First-principles data

When CaLaMnNbO6 (space group Pc) is calculated with r²SCAN, the unit-cell volume is 255.0 Å³ and the number of atoms in the cell is 20.
We ran HSE on KNdPdO3 (space group C2/m) and found that its unit-cell volume is 375.8 Å³ and its number of atoms in the cell is 24.
When Sr₄Zr₃PbO₁₂ (space group Im-3m, No. 229) is calculated with HSE, the unit-cell volume is 574.3 Å³ and the number of formula units Z is 2.
When TaCu₅ (space group P4/mmm, No. 123) is calculated with EAM (force field), the unit-cell volume (Z = 1) is 76.22 Å³.
When Ti₃S₂SeTe₃ (space group R3, No. 146) is calculated with rev-vdW-DF2, the unit-cell volume (hexagonal axes) is 630.7 Å³ and the number of formula units Z is 3.
When NdMn2SnSi (space group I4mm) is calculated with r²SCAN, the unit-cell volume (Z = 2) is 204.4 Å³.
When fluorite-type barium dichloride is calculated with PET-OMAD-S (machine-learned potential), the unit-cell volume is 380.6 Å³, the number of atoms in the cell is 12 and the volume per atom is 31.72 Å³.
We ran MACE-MPA-0 (machine-learned potential) on Rh₅Co (space group P4/mmm, No. 123) and found that its unit-cell volume (6 atoms) is 82.62 Å³ and its volume per atom is 13.77 Å³.
We ran PET-MAD-S 1.6 (machine-learned potential) on Mg₂Pb₃S₃Se₂ (space group R-3m, No. 166) and found that its unit-cell volume (hexagonal axes, Z = 3) is 723.7 Å³.
We ran GGA-PBEsol on Hf₃Nb₂Al₃ (space group P6₃/mcm, No. 193) and found that its unit-cell volume is 294.1 Å³ and its number of atoms in the cell is 16.
We ran SevenNet-l3i5+D3(BJ) (machine-learned potential) on Na3LiC2O6 (space group P-6m2) and found that its unit-cell volume is 144.4 Å³ and its number of formula units Z is 1.
We ran r²SCAN on WRuNi₂ (space group P4/mmm, No. 123) and found that its unit-cell volume (4 atoms) is 49.94 Å³.